Q: What does r²SCAN give for La2AcGaN4 (Cmcm)?
A: The number of electrons in occupied 5d states per La atom is 1.5, the mean energy of the filled lanthanum 5d states measured from the valence band edge is -2.05 eV, the number of electrons in occupied 4f states per La atom is 0.2, the mean energy of the filled lanthanum 4f states measured from the valence band edge is -1.17 eV, the number of electrons in occupied 4s states per Ga atom is 0.8 and the mean energy of the filled gallium 4s states measured from the valence band edge is -7.66 eV.

Q: What does r2SCAN+rVV10 give for YBi3O4Cl4 (Pmm2)?
A: The number of electrons in occupied 4d states per Y atom is 1.2, the mean energy of the filled yttrium 4d states measured from the valence band edge is -2.62 eV, the number of electrons in occupied 6s states per Bi atom is 1.8, the mean energy of the filled bismuth 6s states measured from the valence band edge is -8.03 eV, the number of electrons in occupied 6p states per Bi atom is 1.3 and the mean energy of the filled bismuth 6p states measured from the valence band edge is -3.37 eV.

Q: What does r²SCAN give for FeCoIr2Be2Si2 (P-4m2)?
A: The number of electrons in occupied 3d states per Fe atom is 7.1, the DOS-weighted average of E − EF over occupied Fe 3d states is -1.54 eV, the number of electrons in occupied 3d states per Co atom is 8.0, the DOS-weighted average of E − EF over occupied Co 3d states is -2.00 eV, the number of electrons in occupied 5d states per Ir atom is 8.1 and the DOS-weighted average of E − EF over occupied Ir 5d states is -4.20 eV.

Task: estimate the r²SCAN result for CaMg2CuAu4 (R-3m).
Answer: number of electrons in occupied 3d states per Cu atom 9.8, DOS-weighted average of E − EF over occupied Cu 3d states -2.50 eV, number of electrons in occupied 5d states per Au atom 9.8 and DOS-weighted average of E − EF over occupied Au 5d states -4.87 eV